Formula & Space group & Case & Functional & Remark & Result \\
\hline
La5P4Sb & C2/m & - & PET-OMAD-S (machine-learned potential) & - & mean atomic volume 28.3 Å³ per atom \\
orthorhombic Sr2PbNiO5 & Cmc2_1 & - & r2SCAN+U & - & net magnetic moment μ 0.00 μB per atom \\
orthorhombic C4H14F5N2Sc & Ibam & - & r2SCAN+rVV10 & - & average on-site IFC (N) 985 N/m; average on-site IFC (H) 240 N/m; average on-site IFC (Sc) 321 N/m; average on-site IFC (C) 828 N/m; average on-site IFC (F) 93 N/m \\
orthorhombic PdRh2Te2 & Ibam & - & DFT (r2SCAN) & - & C_abs/V of a small sphere in water (400–700 nm) 16 μm²/μm³; C_abs/V of a small sphere in water (700–1350 nm) 4.5 μm²/μm³ \\
Pnma La2TiO5 (010)/Fm-3m Cs2TeBr6 (100) heterostructure & - & - & r2SCAN+rVV10 with HSE06 band edges & - & VBO (La2TiO5 − Cs2TeBr6) -0.81 eV; CBO (La2TiO5 − Cs2TeBr6) 1.85 eV \\
α-Al2O3 & R-3c & Ge on Al's site next to a vacancy of O & PBE0 & Ge_Al–v_O(-3) can rearrange into a lower defect; Ge_Al–v_O can rearrange into a lower defect & (2-/3-) level relative to the valence band maximum 7.41 eV \\
BeO & I4/m & +1.5% biaxial strain in the (001) plane & DFT (PBEsol) & - & E_strained − E_unstrained 3.916 meV/atom; average in-plane stress (σ_xx + σ_yy)/2 (tensile > 0) 5.457 GPa \\
α-LiGaO2 & - & evaluated at temperature T = 300 K & DFT (r2SCAN) & - & median velocity of phonons carrying heat along the worst-conducting direction 3.2 km s⁻¹; median τ of heat-carrying phonons along the direction of lowest κ 7.6 ps \\